* Ba₂Mo₂O₅P [P4/mmm, tetragonal]: HSE06 unit cell volume (Z = 1) 143.9 Å³
* AuInTb [P6̄2m, hexagonal]: PBE unit-cell volume (9 atoms) 210.2 Å³
* HfS₈SnTi₂ [P1̄, triclinic]: rev-vdW-DF2 cell volume 249.7 Å³, number of atoms in the cell 12
* TiS (titanium monosulfide) [Fm3̄m, cubic]: PBEsol unit cell volume 117.8 Å³, number of atoms in the cell 8